Simulation summary

Formula, Space group, Method, Result
Cr2TiTe4, No. 12, r²SCAN+rVV10, "ħω_p 1.04 eV; rms Fermi velocity ⟨v_F²⟩^(1/2) 2.42 ×10⁵ m/s; ρ_0 × λ 119 ×10⁻¹⁶ Ω m²; ħω_p,min 0.78 eV; largest principal plasma frequency 1.18 eV; figure of merit ρλ along the optimal transport axis 94.8 ×10⁻¹⁶ Ω m²"
Y2ZnSb, No. 38, r²SCAN+rVV10, "ħω_p 3.11 eV; rms Fermi velocity ⟨v_F²⟩^(1/2) 3.87 ×10⁵ m/s; ρ_0 × λ 20.3 ×10⁻¹⁶ Ω m²; ħω_p,min 2.21 eV; largest principal plasma frequency 4.05 eV; figure of merit ρλ along the optimal transport axis 11.7 ×10⁻¹⁶ Ω m²"
Co4CuAl12, No. 12, r2SCAN meta-GGA, "ħω_p 2.60 eV; rms Fermi velocity ⟨v_F²⟩^(1/2) 3.88 ×10⁵ m/s; ρ_0 × λ 30.1 ×10⁻¹⁶ Ω m²; ħω_p,min 1.64 eV; largest principal plasma frequency 3.76 eV; figure of merit ρλ along the optimal transport axis 15.3 ×10⁻¹⁶ Ω m²"
Sc6NbO12, R-3, r2SCAN meta-GGA, "ħω_p 0.91 eV; rms Fermi velocity ⟨v_F²⟩^(1/2) 0.92 ×10⁵ m/s; ρ_0 × λ 60.0 ×10⁻¹⁶ Ω m²; ħω_p,min 0.87 eV; largest principal plasma frequency 0.93 eV; figure of merit ρλ along the optimal transport axis 56.4 ×10⁻¹⁶ Ω m²"
Ca5Au4Bi, No. 123, r2SCAN meta-GGA, "ħω_p 5.70 eV; rms Fermi velocity ⟨v_F²⟩^(1/2) 7.20 ×10⁵ m/s; ρ_0 × λ 12.2 ×10⁻¹⁶ Ω m²; ħω_p,min 3.59 eV; largest principal plasma frequency 6.50 eV; figure of merit ρλ along the optimal transport axis 9.47 ×10⁻¹⁶ Ω m²"
SrCa3Ru2O8, No. 45, r2SCAN meta-GGA, "ħω_p 2.47 eV; rms Fermi velocity ⟨v_F²⟩^(1/2) 4.02 ×10⁵ m/s; ρ_0 × λ 33.8 ×10⁻¹⁶ Ω m²; ħω_p,min 0.30 eV; largest principal plasma frequency 3.02 eV; figure of merit ρλ along the optimal transport axis 22.7 ×10⁻¹⁶ Ω m²"
Mg2Pd2Ga3, C2/m, r2SCAN meta-GGA, "ħω_p 5.37 eV; rms Fermi velocity ⟨v_F²⟩^(1/2) 8.50 ×10⁵ m/s; ρ_0 × λ 15.7 ×10⁻¹⁶ Ω m²; ħω_p,min 4.01 eV; largest principal plasma frequency 6.75 eV; figure of merit ρλ along the optimal transport axis 11.0 ×10⁻¹⁶ Ω m²"
Tl3AgMn2Se6, C2/m, r2SCAN meta-GGA, "ħω_p 2.92 eV; rms Fermi velocity ⟨v_F²⟩^(1/2) 4.23 ×10⁵ m/s; ρ_0 × λ 26.5 ×10⁻¹⁶ Ω m²; ħω_p,min 2.55 eV; largest principal plasma frequency 3.41 eV; figure of merit ρλ along the optimal transport axis 20.3 ×10⁻¹⁶ Ω m²"
MoGaAl, No. 1, r2SCAN meta-GGA, "ħω_p 1.74 eV; rms Fermi velocity ⟨v_F²⟩^(1/2) 2.64 ×10⁵ m/s; ρ_0 × λ 45.5 ×10⁻¹⁶ Ω m²; ħω_p,min 1.55 eV; largest principal plasma frequency 1.94 eV; figure of merit ρλ along the optimal transport axis 35.8 ×10⁻¹⁶ Ω m²"
TbV4Fe8, No. 139, r2SCAN meta-GGA, "ħω_p 2.41 eV; rms Fermi velocity ⟨v_F²⟩^(1/2) 2.41 ×10⁵ m/s; ρ_0 × λ 22.4 ×10⁻¹⁶ Ω m²; ħω_p,min 2.23 eV; largest principal plasma frequency 2.75 eV; figure of merit ρλ along the optimal transport axis 18.3 ×10⁻¹⁶ Ω m²"
Y2ZrSi2, No. 127, r2SCAN meta-GGA, "ħω_p 1.68 eV; rms Fermi velocity ⟨v_F²⟩^(1/2) 2.34 ×10⁵ m/s; ρ_0 × λ 44.5 ×10⁻¹⁶ Ω m²; ħω_p,min 1.61 eV; largest principal plasma frequency 1.82 eV; figure of merit ρλ along the optimal transport axis 41.8 ×10⁻¹⁶ Ω m²"
CaSc5, No. 8, r2SCAN meta-GGA, "ħω_p 1.34 eV; rms Fermi velocity ⟨v_F²⟩^(1/2) 1.56 ×10⁵ m/s; ρ_0 × λ 46.3 ×10⁻¹⁶ Ω m²; ħω_p,min 0.69 eV; largest principal plasma frequency 1.95 eV; figure of merit ρλ along the optimal transport axis 22.9 ×10⁻¹⁶ Ω m²"
Mg4Ag4Zn3, No. 139, r2SCAN meta-GGA, "ħω_p 7.12 eV; rms Fermi velocity ⟨v_F²⟩^(1/2) 11.2 ×10⁵ m/s; ρ_0 × λ 11.5 ×10⁻¹⁶ Ω m²; ħω_p,min 6.46 eV; largest principal plasma frequency 7.43 eV; figure of merit ρλ along the optimal transport axis 10.3 ×10⁻¹⁶ Ω m²"
Ta4Nb3Au2, C2/m, r2SCAN meta-GGA, "ħω_p 3.36 eV; rms Fermi velocity ⟨v_F²⟩^(1/2) 3.01 ×10⁵ m/s; ρ_0 × λ 14.4 ×10⁻¹⁶ Ω m²; ħω_p,min 2.97 eV; largest principal plasma frequency 3.85 eV; figure of merit ρλ along the optimal transport axis 11.4 ×10⁻¹⁶ Ω m²"
FePd6Au3, P21/m, r2SCAN meta-GGA, "ħω_p 4.59 eV; rms Fermi velocity ⟨v_F²⟩^(1/2) 4.77 ×10⁵ m/s; ρ_0 × λ 14.5 ×10⁻¹⁶ Ω m²; ħω_p,min 4.32 eV; largest principal plasma frequency 4.77 eV; figure of merit ρλ along the optimal transport axis 13.4 ×10⁻¹⁶ Ω m²"
V7Fe, No. 139, r2SCAN meta-GGA, "ħω_p 4.68 eV; rms Fermi velocity ⟨v_F²⟩^(1/2) 3.21 ×10⁵ m/s; ρ_0 × λ 7.51 ×10⁻¹⁶ Ω m²; ħω_p,min 3.27 eV; largest principal plasma frequency 5.24 eV; figure of merit ρλ along the optimal transport axis 5.95 ×10⁻¹⁶ Ω m²"
SrCaZnAl, No. 216, r2SCAN meta-GGA, ħω_p 4.98 eV; rms Fermi velocity ⟨v_F²⟩^(1/2) 6.86 ×10⁵ m/s; ρ_0 × λ 14.3 ×10⁻¹⁶ Ω m²
Mn3O2F4, No. 14, r²SCAN+U, "ħω_p 0.56 eV; rms Fermi velocity ⟨v_F²⟩^(1/2) 1.69 ×10⁵ m/s; ρ_0 × λ 286 ×10⁻¹⁶ Ω m²; ħω_p,min 0.35 eV; largest principal plasma frequency 0.82 eV; figure of merit ρλ along the optimal transport axis 134 ×10⁻¹⁶ Ω m²"
Ti2FeRh, P4/mmm, r2SCAN meta-GGA, "ħω_p 4.89 eV; rms Fermi velocity ⟨v_F²⟩^(1/2) 4.48 ×10⁵ m/s; ρ_0 × λ 9.75 ×10⁻¹⁶ Ω m²; ħω_p,min 4.80 eV; largest principal plasma frequency 5.06 eV; figure of merit ρλ along the optimal transport axis 8.90 ×10⁻¹⁶ Ω m²"
Au7Zn5, No. 12, r2SCAN meta-GGA, "ħω_p 7.02 eV; rms Fermi velocity ⟨v_F²⟩^(1/2) 11.0 ×10⁵ m/s; ρ_0 × λ 11.5 ×10⁻¹⁶ Ω m²; ħω_p,min 6.50 eV; largest principal plasma frequency 7.27 eV; figure of merit ρλ along the optimal transport axis 10.8 ×10⁻¹⁶ Ω m²"
Pd4Cu5Sb, No. 2, r2SCAN meta-GGA, "ħω_p 4.86 eV; rms Fermi velocity ⟨v_F²⟩^(1/2) 6.64 ×10⁵ m/s; ρ_0 × λ 14.5 ×10⁻¹⁶ Ω m²; ħω_p,min 3.87 eV; largest principal plasma frequency 5.99 eV; figure of merit ρλ along the optimal transport axis 9.97 ×10⁻¹⁶ Ω m²"
Ni2ZrGe, No. 63, r2SCAN meta-GGA, "ħω_p 3.85 eV; rms Fermi velocity ⟨v_F²⟩^(1/2) 3.56 ×10⁵ m/s; ρ_0 × λ 12.6 ×10⁻¹⁶ Ω m²; ħω_p,min 2.70 eV; largest principal plasma frequency 4.60 eV; figure of merit ρλ along the optimal transport axis 9.65 ×10⁻¹⁶ Ω m²"
Y2CoNi3P4, No. 115, r2SCAN meta-GGA, "ħω_p 3.49 eV; rms Fermi velocity ⟨v_F²⟩^(1/2) 5.76 ×10⁵ m/s; ρ_0 × λ 24.4 ×10⁻¹⁶ Ω m²; ħω_p,min 2.81 eV; largest principal plasma frequency 3.79 eV; figure of merit ρλ along the optimal transport axis 20.7 ×10⁻¹⁶ Ω m²"
Sc5Mg2Ir2Au, No. 127, r2SCAN meta-GGA, "ħω_p 2.55 eV; rms Fermi velocity ⟨v_F²⟩^(1/2) 2.39 ×10⁵ m/s; ρ_0 × λ 20.4 ×10⁻¹⁶ Ω m²; ħω_p,min 2.03 eV; largest principal plasma frequency 3.35 eV; figure of merit ρλ along the optimal transport axis 13.9 ×10⁻¹⁶ Ω m²"